formula & space group & theory & result \\
\hline
Al$_2$BN$_3$ & No. 44 & r²SCAN+D3(BJ)-ATM & cell volume 105.3 Å³; number of atoms in the cell 12 \\
Co$_2$Ge$_2$Sr & No. 139 & SevenNet-l3i5 (machine-learned potential) & conventional cell volume (Z = 2) 178.6 Å³ \\
AuCl$_6$GaK$_2$ & No. 225 & PBEsol & unit-cell volume 1001 Å³; number of formula units Z 4; volume per atom 25.02 Å³ \\
Cs$_2$F$_6$Ni & No. 225 & PET-OMAD-S (machine-learned potential) & unit-cell volume 694.2 Å³; number of atoms in the cell 36 \\
Ag$_6$Ca$_3$Si$_5$Sn & No. 42 & HSE06 & volume of the conventional unit cell 1209 Å³; number of atoms in the cell 60; volume per atom 20.15 Å³ \\
CaO$_6$SnY$_2$ & No. 148 & r²SCAN & cell volume V (hexagonal axes, 30 atoms) 422.1 Å³ \\
B$_2$Cr & No. 166 & r²SCAN & unit cell volume (hexagonal axes, Z = 6) 139.5 Å³ \\
As$_2$Ge$_3$P & No. 12 & r²SCAN+rVV10 & cell volume V 547.9 Å³; number of atoms in the cell 24; volume per atom 22.83 Å³ \\
SrTaSn2Si2 & Amm2 & PBEsol & unit cell volume 269.5 Å³; number of atoms in the cell 12 \\
InLa$_2$OZr & No. 123 & r²SCAN & unit-cell volume (5 atoms) 119.3 Å³ \\
ordered Mg$_{0.5}$Hg$_{0.5}$F$_2$ & No. 65 & HSE06 & volume of the unit cell 166.7 Å³; number of atoms in the cell 12; volume per atom 13.89 Å³ \\
Ga$_6$Hf$_3$V$_2$ & No. 59 & PBE & volume of the unit cell (Z = 2) 371.1 Å³ \\
AlInP$_2$ & No. 115 & PBEsol+D3(BJ) & volume of the unit cell 88.64 Å³; number of formula units Z 1; volume per atom 22.16 Å³ \\
CdMgO$_4$Zn$_2$ & No. 8 & MACE-MPA-0 (machine-learned potential) & unit cell volume 214.3 Å³; number of formula units Z 2 \\
In2GaNAs2 & P3m1 & PBE & unit cell volume 136.8 Å³; number of atoms in the cell 6 \\
Ca$_3$Fe$_2$O$_8$Ti & No. 4 & r²SCAN+U & unit-cell volume (28 atoms) 336.8 Å³ \\
AgHgPd$_2$ & No. 123 & r²SCAN & unit cell volume (4 atoms) 67.14 Å³ \\
In & No. 221 & PBEsol & cell volume (1 atom) 27.45 Å³ \\
HfZr3S8 & R-3m & PBEsol & unit cell volume (hexagonal axes, 36 atoms) 663.3 Å³; volume per atom 18.42 Å³ \\
Co2FeS4 & Fd-3m & r²SCAN & volume of the unit cell 863.5 Å³; number of formula units Z 8; volume per atom 15.42 Å³ \\
Ba$_2$InO$_8$Rh$_3$ & No. 160 & SevenNet-l3i5 (machine-learned potential) & unit cell volume (hexagonal axes, 42 atoms) 661.1 Å³ \\
CuMnSeTe & No. 8 & PBEsol & unit cell volume 149.8 Å³; number of formula units Z 2 \\
V2FePt5 & P-4m2 & MACE-MPA-0 (machine-learned potential) & unit cell volume (Z = 1) 116.3 Å³ \\
BiBr$_2$F$_2$Na & No. 99 & PBEsol & unit cell volume 115.9 Å³; number of formula units Z 1 \\